Calculated properties

According to r2SCAN, rhombohedral ordered ScSb0.5P0.5 (space group R-3m) has an ε′(633 nm) of 8.2 and an imaginary part of the dielectric function at 633 nm of 11.
At the RPBE level, tetragonal ordered Ni3Ge0.5Si0.5(112) (space group P4/mmm) shows a RPBE adsorption energy of H of -0.76 eV, an E_ads of OH (RPBE) of 0.05 eV and a RPBE adsorption energy difference ΔE_H − ΔE_OH of -0.81 eV.
According to r²SCAN+rVV10, monoclinic ordered Ba1.5Ca0.5PBr (space group Cm) has an electron density-of-states effective mass of 1.0 m_0, a N_c at 300 K of 2.5e+19 per cm³, an energy offset of the second conduction band from the first of 0.48 eV, a valence-band hole effective mass of 6.5 m_0, a DOS effective mass m*_DOS (holes) of 15 m_0 and a N_v at 300 K of 1.4e+21 per cm³.
According to r²SCAN+U and HSE06, rhombohedral BaMn2P2O8 (space group R-3) has an electronic part of the relative permittivity (ε_el) of 3.01, an ionic permittivity of 7.44, a refractive index of 1.74, a n_max − n_min of 0.034, a below-bandgap Fresnel reflectance of 0.072 and an electronic part of the polarisability (α_el) of 15.8 Å³ per formula unit.
According to PBEsol, hexagonal ordered TiRhGa0.5Al0.5 (space group P-6m2) has a B_0 of 178 GPa.
At the r²SCAN+rVV10 level, tetragonal HgCs2SeBr6 (space group I4/mmm) shows a theoretical direct gap E_g^dir of 1.28 eV and a theoretical E_gap with SO coupling of 1.23 eV.
According to LDA, orthorhombic Rh2Y2Mg (space group Immm) has a near-Fermi-level density of states (DOS, window half-width ≈ 0.2 eV) of 0.533 states/eV per atom.
At the r2SCAN level, HfCo4Ni (space group F-43m) shows a D(E_F) with spin-orbit interaction of 1.14 per eV per atom and a cohesive energy with SOC of 4.98 eV per atom.